Computed values

Task: estimate the RPBE result for the (2 1 0) face of ScPdP in Pnma, orthorhombic.
Answer: adsorption energy of intact N₂ (RPBE) -0.22 eV